| formula | symmetry | system | method | remark | result |
|---|---|---|---|---|---|
| Mg2Si2PSbAs2 | C2 | - | DFT (r2SCAN) | doubtful | ⟨ε_∞⟩ 9.251; orientationally averaged refractive index in the long-wavelength limit 3.042 |
| KZn₂(BO₃)Cl₂ | R32 | - | DFT (r2SCAN) | - | B–O nearest-neighbor distance 1.37 Å; Zn–O nearest-neighbor distance 1.95 Å; Zn–Cl nearest-neighbor distance 2.25 Å; K–Cl nearest-neighbor distance 3.19 Å |
| orthorhombic YF₃ (010) with an orthorhombic Pd₂B (010) overlayer, coincidence cell 2 | - | - | r²SCAN+rVV10 with HSE06 band edges | this method failed a lab check: a barrier's change between two metals on one substrate | n-SBH 3.70 eV; p-SBH 6.62 eV |
| CuHg₂GaS₄ | I4̄ | free carriers (electrons) | r²SCAN+SOC | The undoped crystal's own electrons and holes change the coefficient by 10 μV/K or more up to 10¹⁸ per cm³ at 600 K and up to 10¹⁹ at 900 K, and the second set's often at heavier doping and lower temperature too. Those values hang on the gap, and on giving electrons and holes the same relaxation time. r2SCAN usually makes a gap too narrow. HSE06 gives these bands a gap of 0.97 eV | Seebeck coefficient at 900 K and a carrier concentration of 1e+18 cm⁻³ -95 μV/K; Seebeck coefficient at 900 K and a carrier concentration of 1e+19 cm⁻³ -110 μV/K |
| half-Heusler NbRhSn | - | temperature: 300 K | DFT (r2SCAN) | - | cutoff frequency for 50% of the phonon heat transport in 100 nm grains 96 cm-1; cutoff frequency for 90% of the phonon heat transport in 100 nm grains 180 cm-1 |
| Hf₂PdAu₃ | P4mm | titanium substituting for hafnium (Ti_Hf) (next to 9 Au and 1 Pd), 1 out of 8 | MACE-MPA-0 (machine-learned potential) | - | substitutional energy 0.44 eV |
| Mn3Pt | P-4m2 | - | DFT (r2SCAN) | - | root-mean-square displacement of Mn along one axis at 0 K 0.043 Å; root-mean-square displacement of Pt along one axis at 0 K 0.030 Å |
| Sc₆AuZn₅ | Cmmm | - | DFT (r2SCAN) | - | interband contribution to ε_2 at 0.5 eV 50; interband contribution to ε_2 at 0.75 eV 22; interband contribution to ε_2 at 1 eV 11; interband contribution to ε_2 at 1.25 eV 15; interband contribution to ε_2 at 1.5 eV 20; interband contribution to ε_2 at 2 eV 15 |
| Mo₂O₂ICl₇ | P1 | external pressure of 2 GPa | DFT (LDA) | - | conduction-band effective mass 1.24 m_0 |
| ordered InAs₀.₇₅P₀.₂₅ | Pmm2 | - | r²SCAN+rVV10 | - | electron mass parallel to the a-axis 0.032 m_0; m_e*[010] 0.033 m_0; effective mass of electrons along the crystallographic c axis 0.034 m_0 |
| BaZrGe₃O₉ | P6̄c2 | - | DFT (r2SCAN) | - | main component V_zz of the EFG tensor at Ba 12.5 ×10²¹ V/m²; η of the EFG at Ba 0.00; magnitude of the Ba quadrupole coupling constant 71.5 MHz; highest Ba NQR frequency 35.7 MHz; main component V_zz of the EFG tensor at Zr -0.39 ×10²¹ V/m²; η of the EFG at Zr 0.00 |
| Na₂MnGe₂S₆ | Cc | - | DFT (r2SCAN) | - | Ge–S nearest-neighbor distance 2.16 Å; Mn–S nearest-neighbor distance 2.41 Å; Na–S nearest-neighbor distance 2.81 Å |
| HfTiSe₂Te₂ | C2/m | - | PET-MAD-S 1.6 (machine-learned potential) | doubtful: it includes the strain energy of another functional's geometry | heat of formation -1.16 eV/atom |
| Mg2CoCr3S8 | R-3m | - | DFT (r2SCAN) | - | magnesium phonon band centre 268 cm-1; cobalt phonon band centre 232 cm-1; chromium phonon band centre 239 cm-1; sulfur phonon band centre 271 cm-1 |
| Mg₄CuGa | I422 | external pressure of 2 GPa | DFT (r2SCAN) | - | cell length a 6.509 Å; length of lattice vector c 5.153 Å; ρ_calc 3.507 g/cm3; mean distance to the closest neighbouring atom 2.696 Å; minimum first-shell distance around Ga 2.576 Å; largest Ga–ligand distance in the first coordination shell 2.756 Å |
| Cs₂Sc₂PaSe₆ | C2/m | - | r²SCAN+rVV10 | - | magnetic moment 0.09 Bohr magnetons per atom |